DFT results

compound, space group, functional, largest atomic moment [μB], magnetisation [T], lead of parallel spins over the best other order [meV per magnetic atom]
Cr2VMoO8, "Cm, no. 8", r²SCANh, 2.39, 0.66, 2
LiMnBi, "P4/nmm, no. 129", r²SCAN+rVV10, 4.12, 0.00, -261